{"formula": "Pt2SnBi3", "sg": "Pm", "xc": "r²SCAN+rVV10", "energy above the convex hull [meV atom⁻¹]": 21, "cohesive energy E_c [eV atom⁻¹]": 4.21, "N(E_F) [per eV per atom]": 0.28, "bare Sommerfeld coefficient [mJ/(mol K²)]": 3.96, "volumetric mass density [g/cm^3]": 12.32, "formation energy per atom including spin-orbit coupling [eV atom⁻¹]": -0.263}
{"formula": "Nb2 Ni3 Si1", "sg": "R3̄m", "xc": "r²SCAN", "energy above the convex hull [meV atom⁻¹]": 4, "cohesive energy E_c [eV atom⁻¹]": 5.76, "N(E_F) [per eV per atom]": 0.54, "bare Sommerfeld coefficient [mJ/(mol K²)]": 7.62, "volumetric mass density [g/cm^3]": 8.36}
{"formula": "K2 Ni1 S4 V1", "sg": "Fddd", "xc": "r²SCAN+rVV10", "lattice vibrational entropy at 50 K [J/(mol K)]": 32.8, "lattice vibrational entropy at 100 K [J/(mol K)]": 94.4, "lattice vibrational entropy at 200 K [J/(mol K)]": 191.2, "lattice vibrational entropy at 298 K [J/(mol K)]": 260.0, "lattice vibrational entropy at 600 K [J/(mol K)]": 392.0, "lattice vibrational entropy at 1000 K [J/(mol K)]": 492.0}
{"formula": "As4 Hf1 Ni4 Zr2", "sg": "Pm", "xc": "PBEsol+DMFT", "electronic specific-heat coefficient γ [mJ/(mol K²)]": 5.24}
{"formula": "Al1 Mg3 Pd12", "sg": "P4/mmm", "xc": "r²SCAN", "energy above the convex hull [meV atom⁻¹]": 20, "cohesive energy E_c [eV atom⁻¹]": 4.12, "N(E_F) [per eV per atom]": 0.88, "bare Sommerfeld coefficient [mJ/(mol K²)]": 33.3, "volumetric mass density [g/cm^3]": 9.51}
{"formula": "C1 Cr1 Mn1 Ti1", "sg": "P4/nmm", "case": "double counting: fixed, bands: r2scan, kelvin: 600", "xc": "r²SCAN+DMFT at 600 K with a fixed double counting", "magnetic-ion PDOS normalized to the total DOS at the poorer DMFT gap edge (0 when the gap is absent or determined by a wide band) [%]": 0.00, "electronic heat capacity coefficient by DMFT [mJ/(mol K²)]": 14.8}
{"formula": "BaRh3Si2", "sg": "Imma", "xc": "r²SCAN", "energy above the convex hull [meV atom⁻¹]": 0.0, "cohesive energy E_c [eV atom⁻¹]": 5.49, "N(E_F) [per eV per atom]": 0.33, "bare Sommerfeld coefficient [mJ/(mol K²)]": 4.62, "volumetric mass density [g/cm^3]": 8.11}
{"formula": "In1 Pd2 Sr1", "sg": "P6₃/mmc", "xc": "r²SCAN", "energy above the convex hull [meV atom⁻¹]": 13, "cohesive energy E_c [eV atom⁻¹]": 3.79, "N(E_F) [per eV per atom]": 0.44, "bare Sommerfeld coefficient [mJ/(mol K²)]": 4.12, "volumetric mass density [g/cm^3]": 7.27}
{"formula": "amorphous tin silicon tungsten oxide (Sn₀.₅Si₀.₃W₀.₂O₂.₂)", "xc": "r²SCAN+rVV10", "remark": "a learned potential made the glass", "S_vib(300 K) [k_B per atom]": 2.27, "zero point energy E_ZP [meV atom⁻¹]": 80.4}
{"formula": "Cu2 Ni5", "sg": "C2/m", "xc": "PBEsol+DMFT", "electronic specific-heat coefficient γ [mJ/(mol K²)]": 92.05}
{"formula": "Ir1 La8 Pd2", "sg": "C2/m", "xc": "r²SCAN", "energy above the convex hull [meV atom⁻¹]": 35, "cohesive energy E_c [eV atom⁻¹]": 4.73, "N(E_F) [per eV per atom]": 0.90, "bare Sommerfeld coefficient [mJ/(mol K²)]": 23.4, "volumetric mass density [g/cm^3]": 6.96, "formation energy per atom including spin-orbit coupling [eV atom⁻¹]": -0.475}
{"formula": "Ta3Mn4Al", "sg": "P4/mmm", "xc": "r²SCAN", "energy above the convex hull [meV atom⁻¹]": 68, "cohesive energy E_c [eV atom⁻¹]": 5.17, "N(E_F) [per eV per atom]": 0.33, "bare Sommerfeld coefficient [mJ/(mol K²)]": 6.32, "volumetric mass density [g/cm^3]": 11.24, "formation energy per atom including spin-orbit coupling [eV atom⁻¹]": -0.133}